Computed values

BaSi$_2$O$_5$ [#62] / r2SCAN / F$_{vib}$ including zero-point energy at 50 K 88 meV/atom / F$_{vib}$ including zero-point energy at 100 K 86 meV/atom / F$_{vib}$ including zero-point energy at 200 K 76 meV/atom / F$_{vib}$ including zero-point energy at 298 K 60 meV/atom / F$_{vib}$ including zero-point energy at 600 K -20 meV/atom / F$_{vib}$ including zero-point energy at 1000 K -179 meV/atom
SrCoZn2Ga [P4/mmm] / r2SCAN / Ga-site V$_{zz}$ -17.2 ×10²¹ V/m² / EFG asymmetry parameter η at the Ga site 0.00 / absolute value of the nuclear quadrupole coupling constant of gallium 71.1 MHz / highest-frequency Ga NQR line 35.5 MHz
Ba4Al [I4/m], on the lattice of Ba4Ga / PET-OMAD-S (machine-learned potential) / G$_{VRH}$ 7.45 GPa / Young's modulus (Voigt–Reuss–Hill average) 18.04 GPa / stiffness matrix element C11 15.12 GPa / stiffness matrix element C12 7.24 GPa / stiffness matrix element C13 5.75 GPa / stiffness matrix element C33 28.62 GPa
K$_3$Sr$_2$BiO$_6$ [#12] / r2SCAN / effective mass of holes at 5° to the a-axis 3.3 m_0 / m$_h$* along b 4.5 m_0 / hole effective mass at 5° from the normal to the ab plane 18 m_0
BaRhP [Cmce] / r2SCAN / formation energy from the elements -1.13 eV/atom
Ca$_2$MnO$_3$Cl [#129] / r2SCAN+U+rVV10 / shortest Mn–O bond length 1.89 Å / shortest Ca–O bond length 2.21 Å / shortest Ca–Cl bond length 2.90 Å
BaAgAu2Ga [I-4m2] / r2SCAN / Ba-site V$_{zz}$ 4.58 ×10²¹ V/m² / EFG asymmetry parameter η at the Ba site 0.00 / absolute value of the nuclear quadrupole coupling constant of barium 26.2 MHz / highest-frequency Ba NQR line 13.1 MHz / Ag-site V$_{zz}$ 3.05 ×10²¹ V/m² / EFG asymmetry parameter η at the Ag site 0.00
Hf$_2$Cr$_4$Ge$_3$C$_3$ [#15] / r2SCAN / Hf-site V$_{zz}$ -11.5 ×10²¹ V/m² / EFG asymmetry parameter η at the Hf site 0.23 / absolute value of the nuclear quadrupole coupling constant of hafnium 935 MHz / highest-frequency Hf NQR line 199 MHz
Ba$_3$YMo$_2$O$_9$ [#8] / r2SCAN+U shifted to the HSE06 gap / calculated optical absorption onset relative to E$_g$ 0.26 eV / absorption threshold for vertical transitions at α = 10 μm⁻¹ 1.79 eV / direct contribution to the absorption coefficient at 589 nm 32 per μm / photovoltaic efficiency limit of a 0.5 μm film from direct optical transitions 22.6 %
orthorhombic perovskite CaRuO$_3$ / r2SCAN+rVV10 / net spin moment 0.40 μB/atom
FeZr$_2$S$_4$ [#8] / r2SCAN shifted to the HSE06 gap / long-wavelength limit of the optical refractive index n$_∞$ 3.88 / ε$_∞$ 15.1 / n at 589 nm 2.72 / birefringence in the long-wavelength limit 0.157 / refractive-index anisotropy at 589 nm 0.638 / absorption threshold for vertical transitions at α = 1 μm⁻¹ 0.81 eV
Bi2SnSe4 [Cmcm] / r2SCAN+rVV10 shifted to the HSE06 gap / RI at 589 nm (along a) 6.20 / n (E ∥ b, λ = 589 nm) 5.97 / refractive index n$_c$ at 589 nm 4.92
Fe3Pd2 [P4/mmm] / r2SCAN / plasma energy ħω_p 6.19 eV / √⟨v_F²⟩ 5.41 ×10⁵ m/s / ρλ 9.73 ×10⁻¹⁶ Ω m² / lowest Drude plasma frequency 5.94 eV / maximum Drude plasma frequency 6.32 eV / ρλ along the most favorable axis 8.12 ×10⁻¹⁶ Ω m²
Mg2TeSe [Pmmn] / r2SCAN+rVV10 / formation energy from the elements -1.20 eV/atom
Pnnm FeP2(010) on C2/c ZnSiO3(110) / r2SCAN+rVV10 with HSE06 band edges / ΔE$_v$ (FeP$_2$ relative to ZnSiO$_3$) 2.45 eV / ΔE$_c$ (FeP$_2$ relative to ZnSiO$_3$) -1.49 eV
CdAs$_2$O$_6$ [#162], temp. 600 K / r2SCAN / lattice thermal conductivity κ$_L$ 5.9 W/m·K / κ$_{lat}$ without phonon-isotope scattering 5.9 W/m·K / κ$_L$ at 100 nm grain size 4.9 W/m·K / thermal diffusivity due to phonons 1.7 mm²/s / C$_V$/V 3.37 MJ/(m³ K) / heat-capacity-weighted anharmonic phonon linewidth as a percentage of frequency 2.1
NbV2Si6 [C222] / LDA / density of states within about 0.2 eV of the Fermi energy 0.507 states/eV per atom
CsGdHgSe$_3$ [#63] / r2SCAN+rVV10 / energy above the convex hull 0.0 meV/atom / cohesive energy 3.77 eV/atom / crystal density 6.45 g/cc / DFT+SOC formation energy -1.458 eV/atom; vs measured: density = 6.405 g/cm³ (orthorhombic, 153 K, calculated from X-ray cell)
Y$_3$IrPt$_2$In$_3$ [#189] / r2SCAN / Y-site V$_{zz}$ 0.72 ×10²¹ V/m² / EFG asymmetry parameter η at the Y site 0.41 / In-site V$_{zz}$ 2.74 ×10²¹ V/m² / EFG asymmetry parameter η at the In site 0.35 / absolute value of the nuclear quadrupole coupling constant of indium 51.2 MHz / highest-frequency In NQR line 8.44 MHz
Cs$_3$RuO$_3$ [#63] / r2SCAN+rVV10 shifted to the HSE06 gap / calculated optical absorption onset relative to E$_g$ 0.06 eV / absorption threshold for vertical transitions at α = 10 μm⁻¹ 4.06 eV / direct contribution to the absorption coefficient at 589 nm 0.00 per μm / photovoltaic efficiency limit of a 0.5 μm film from direct optical transitions 9.0 %
Zr$_6$NbZn$_5$ [#71] / r2SCAN / mean Bader effective charge Q$_B$ of Zr 1.06 e / mean Bader effective charge Q$_B$ of Nb -0.88 e / mean Bader effective charge Q$_B$ of Zn -1.10 e
RhAs3 [Im-3] / B3LYP / formation energy from the elements -0.47 eV/atom
MgTeO$_4$ [#65], temp. 300 K / r2SCAN / phonon frequency below which 50% of the heat is carried 104 cm⁻¹ / phonon frequency below which 90% of the heat is carried 288 cm⁻¹
ScHfFe$_4$ [#216] / r2SCAN / stiffness coefficient c$_{11}$ 232 GPa / stiffness coefficient c$_{12}$ 90.7 GPa / stiffness coefficient c$_{44}$ 96.4 GPa
Pbca PdSe2(001) on P21/c NdS2(100) / r2SCAN+rVV10 with HSE06 band edges (remark: 4f levels left out) / ΔE$_v$ (PdSe$_2$ relative to NdS$_2$) 0.66 eV
ZrSiC$_2$ [#186] / PET-OMat-S (machine-learned potential) / stiffness matrix element C44 25.79 GPa / Poisson's ratio from the Hill-averaged bulk and shear moduli 0.344 / longitudinal wave speed c$_L$ in a polycrystal 7.134 km/s / polycrystalline transverse sound velocity 3.474 km/s / Debye temperature from elastic wave velocities 487.3 K
LaY$_2$TaO$_7$ [#63], (011) slab, O-terminated, with 2 O beneath / r2SCAN / surface energy σ 0.95 J m⁻²
Ba2MnO3 [C2/c], (010) surface, ending in 2 Ba over 2 O, from the bulk band edges / HSE06 / surface ionization potential (IP) 2.61 eV
BiCuO$_2$ [#11] / HSE06 / calculated energy gap 1.83 eV
MgZn3Ga2Sb2N8 [P1] / r2SCAN+rVV10 / crystal density 5.97 g/cc / energy relative to competing phases 11 meV/atom / cohesive energy 3.87 eV/atom
NaBa4Sb3O12 [Im-3m] / r2SCAN / splitting of the top two valence bands 0.00 eV
La4MgZn2 [R-3m] / r2SCAN / hyperbolic window width 0.00 eV / average imaginary part of the interband relative permittivity (800–2500 nm) 38